Calculated properties

HfPd5 [P2/m]; r2SCAN+SOC; unit cell volume (Z = 1) 93.28 Å³
K2WAgBr6 [Fm-3m]; PET-OMat-S (machine-learned potential); unit cell volume (Z = 4) 1290 Å³; volume per atom 32.25 Å³
CoCu3 [P4/mmm]; DFT (LDA); unit cell volume (4 atoms) 42.91 Å³
LaP [P63/mmc]; MACE-MPA-0 (machine-learned potential); unit cell volume 113.3 Å³; number of formula units Z 2; volume per atom 28.32 Å³
CdPbO2 [P4/nmm]; r2SCAN+rVV10; unit cell volume 133.8 Å³; number of atoms in the cell 8; volume per atom 16.73 Å³
Mn2FeSi [Fm-3m]; DFT-PBE (remark: not the ground state); unit cell volume 175.4 Å³; number of formula units Z 4
YMg2Pt [Cmcm]; DFT (r2SCAN); unit cell volume 348.6 Å³; number of formula units Z 4; volume per atom 21.79 Å³
InGaN2 [R3m]; DFT-PBE; unit cell volume (hexagonal axes) 166.9 Å³; number of formula units Z 3